Computed values

With DFT-r2SCAN, we obtain for Ba3Ga2 in C2/c, #15 an imaginary part of the interband dielectric function at 3 eV of 8.5 and an imaginary part of the interband dielectric function at 5 eV of 4.4.